Simulation summary

Calculations on 3R-WS$_{2}$ [R3m, rhombohedral] with rVV10 yield a unit cell volume (hexagonal axes, Z = 3) of 167.1 Å³. With PBEsol, we obtain for Zn$_{2}$Cd$_{3}$SSe$_{4}$ [Imm2, orthorhombic] a unit cell volume of 500.0 Å³ and a number of atoms in the cell of 20. Calculations on YPd$_{2}$Zn$_{3}$ [P6/mmm, hexagonal] with vdW-DF-cx yield a unit cell volume (6 atoms) of 99.88 Å³. With r2SCAN+rVV10, we obtain for Sr$_{4}$As$_{2}$O [I4/mmm, tetragonal] a unit cell volume (Z = 2) of 379.4 Å³. With BLYP, we obtain for SnPbSi$_{2}$O$_{8}$ [P2/m, monoclinic] a unit cell volume of 132.4 Å³ and a number of formula units Z of 1. With PBEsol, we obtain for Zr$_{2}$NiGa$_{3}$ [R$\bar{3}$m, rhombohedral] a unit cell volume (hexagonal axes, Z = 3) of 284.0 Å³. With r2SCAN, we obtain for SrMgCu$_{2}$Ge$_{2}$ [P$\bar{3}$m1, trigonal] a unit cell volume of 113.8 Å³ and a number of atoms in the cell of 6. Calculations on Ca$_{2}$CoRhO$_{6}$ [P$\bar{1}$, triclinic] with r2SCAN yield a unit cell volume of 106.5 Å³ and a number of formula units Z of 1.